{"compound": "Ag3Sn2Si3P6", "space_group": "I-43m, no. 217", "method": "DFT-r2SCAN", "ε(0)": 23.8}
{"compound": "Ba3CaSe4", "space_group": "P4/mmm, no. 123", "system": "uniaxial ε_[110] = -4.5%, ε_⊥ = 0", "method": "DFT-r2SCAN", "ε(0)": 18.3}
{"compound": "LiNb2O5", "space_group": "Cmcm, no. 63", "method": "PBEsol+U", "ε(0)": 15.5}
{"compound": "Ga4Se3S5", "space_group": "P1, no. 1", "system": "biaxial ε_∥ = -2.4%, (001) plane", "method": "DFT-r2SCAN", "ε(0)": 9.4}
{"compound": "Rb6H4ClF", "space_group": "C2/m", "method": "r²SCAN+D3(BJ)", "ε(0)": 7.3}
{"compound": "CsPO2", "space_group": "P3121", "method": "DFT-PBEsol", "ε(0)": 8.7}
{"compound": "MgZn4O5", "space_group": "P3m1, no. 156", "method": "DFT-r2SCAN", "ε(0)": 8.3}
{"compound": "silver diphosphide", "space_group": "P2_1/c, no. 14", "method": "DFT-r2SCAN", "ε(0)": 13.5}
{"compound": "AuAsTe", "space_group": "Pca2_1, no. 29", "method": "r²SCAN and r²SCAN+rVV10", "ε(0)": 20.2}
{"compound": "CsKRb2Te2", "space_group": "P-3m1, no. 164", "method": "DFT-PBEsol", "ε(0)": 14.6}
{"compound": "Sr3Mg2Cu2Sb4", "space_group": "P-3m1, no. 164", "method": "r²SCAN and r²SCAN+rVV10", "ε(0)": 15.8}
{"compound": "Zr2Pt2GaSb", "space_group": "I-42d, no. 122", "method": "DFT-PBEsol", "remark": "doubtful", "ε(0)": 21.6}